{"compound": "trigonal HfZrSSe3", "space_group": "P-3m1", "system": "neutral S_{i}, 48-atom cell", "method": "r2SCAN+D3(BJ)", "maximum change in position of a host atom [angstrom]": 1.060}
{"compound": "LaPdGaN", "space_group": "P4/nmm", "system": "neutral Ga vacancy, 32-atom cell", "method": "r2SCAN meta-GGA", "maximum change in position of a host atom [angstrom]": 0.100}
{"compound": "L12 CrNi3", "system": "neutral O_{i}, 32-atom cell", "method": "DFT (PBEsol)", "maximum change in position of a host atom [angstrom]": 0.113}
{"compound": "triclinic Pb8S5Se3", "space_group": "P-1", "system": "neutral H_{i}, 32-atom cell", "method": "r2SCAN meta-GGA", "maximum change in position of a host atom [angstrom]": 0.359}
{"compound": "cubic HfAuAl", "space_group": "F-43m", "system": "neutral Hf_{i}, 48-atom cell", "method": "r2SCAN meta-GGA", "maximum change in position of a host atom [angstrom]": 0.149}
{"compound": "CaPt3Al2", "space_group": "P6/mmm", "system": "neutral Ca interstitial, 36-atom cell", "method": "r2SCAN meta-GGA", "maximum change in position of a host atom [angstrom]": 1.137}
{"compound": "rhombohedral Ni6ZnAl8", "space_group": "R-3", "system": "neutral O_{i}, 60-atom cell", "method": "r2SCAN meta-GGA", "maximum change in position of a host atom [angstrom]": 0.265}